First-principles data

Task: estimate the r2SCAN result for ZnMnAlS4 (Imma) (at 600 K).
Answer: frequency at 50% cumulative lattice thermal conductivity for 100 nm grains 71 cm^-1 and frequency at 90% cumulative lattice thermal conductivity for 100 nm grains 188 cm^-1